Computed values

1. BeTeO$_4$ (#82): MACE-MPA-0 (machine-learned potential) unit-cell volume (Z = 2) 177.6 Å³
2. AuAsO$_4$ (#15): rVV10 (remark: doubtful: it relaxed to a cell whose proportions differ from the given one's by over 8%) unit cell volume 366.9 Å³, number of formula units Z 4, volume per atom 15.29 Å³
3. MnFeO$_4$ (#65): DFT (r2SCAN) unit-cell volume (Z = 2) 107.5 Å³
4. Mo$_2$S$_3$Te (#156): BEEF-vdW unit-cell volume 125.8 Å³, number of formula units Z 1
5. TlCu$_4$TeSe$_2$ (#123): DFT (r2SCAN) unit cell volume 163.0 Å³, number of atoms in the cell 8
6. Li$_2$BeGe (#160): DFT (PBEsol) unit cell volume (hexagonal axes, 12 atoms) 164.8 Å³, volume per atom 13.73 Å³
7. Sc6GeTe4S (C2/m): PET-OMat-S (machine-learned potential) unit cell volume 569.4 Å³, number of atoms in the cell 24
8. Bi2AuO4Br (P4/mbm): r²SCAN+rVV10 volume of the unit cell 274.6 Å³, number of atoms in the cell 16
9. Zr3CP (Cmcm): PET-OMAD-S (machine-learned potential) unit-cell volume (20 atoms) 323.3 Å³
10. Cs$_2$LiScI$_6$ (#164): r²SCAN+rVV10 conventional cell volume (Z = 1) 396.9 Å³
11. NiCu6Zn8 (Pm-3m): DFT (r2SCAN) unit-cell volume (Z = 1) 192.9 Å³
12. In$_2$SbBi (#99): PBE+D3(BJ) volume of the unit cell 114.3 Å³, number of formula units Z 1, volume per atom 28.56 Å³
13. Mg4AuCu2Ga (C2/m): PET-OMat-S (machine-learned potential) unit cell volume 270.8 Å³, number of atoms in the cell 16
14. beta-Ge3N4 (P63/m): DFT (PBE) volume of the unit cell (Z = 2) 180.1 Å³, volume per atom 12.86 Å³
15. Y$_2$MgFe$_2$ (#65): DFT (r2SCAN) volume of the conventional unit cell 222.6 Å³, number of formula units Z 2
16. RuZn$_3$Cd$_3$ (#12): hybrid DFT (HSE06) volume of the conventional unit cell (Z = 2) 254.2 Å³
17. CsSmCdSe$_3$ (#63): revPBE volume of the conventional unit cell 854.4 Å³, number of formula units Z 4
18. Ag2TeI6 (R-3): r²SCAN+D3(BJ) unit cell volume (hexagonal axes) 964.4 Å³, number of atoms in the cell 27
19. SiSe$_2$ (#152): DFT (PBEsol) volume of the conventional unit cell 222.7 Å³, number of formula units Z 3
20. Pb$_2$SnTiO$_6$ (#123): DFT (PBEsol) unit-cell volume 127.8 Å³, number of formula units Z 1
21. Pd$_3$B (#182): DFT (r2SCAN) volume of the unit cell (8 atoms) 106.2 Å³
22. V$_2$Si$_2$O$_7$ (#2): r²SCAN+U unit-cell volume (11 atoms) 118.8 Å³, volume per atom 10.80 Å³
23. apatite Ca$_5$(PO$_4$)$_3$F: r²SCAN+D4 volume of the conventional unit cell 516.6 Å³, number of atoms in the cell 42
24. PdCu$_2$O$_4$ (#88): DFT-LDA unit cell volume (Z = 4) 275.0 Å³, volume per atom 9.821 Å³
25. BaLa$_2$Ni$_2$O$_7$ (#139): DFT (PBEsol) unit-cell volume 296.9 Å³, number of atoms in the cell 24
26. Ag$_4$Au$_2$Sn (#12): DFT (r2SCAN) unit-cell volume (Z = 2) 261.5 Å³
27. ZrBeSi (#109): DFT (r2SCAN) volume of the conventional unit cell 175.1 Å³, number of formula units Z 4
28. ordered NbSe$_{0.2}$S$_{0.8}$ (#187): DFT (PBEsol) volume of the unit cell 155.7 Å³, number of atoms in the cell 10
29. Mg6GaO8 (Fm-3m): DFT (r2SCAN) unit cell volume 592.8 Å³, number of formula units Z 4
30. In$_3$AlAs$_2$Sb$_2$ (#156): PET-MAD-S 1.6 (machine-learned potential) conventional cell volume 240.5 Å³, number of formula units Z 1
31. IrSi3As3 (P21): DFT (r2SCAN) unit-cell volume (Z = 2) 261.1 Å³
32. Pd$_2$CuSn (#123): MACE-MPA-0 (machine-learned potential) unit-cell volume (8 atoms) 128.0 Å³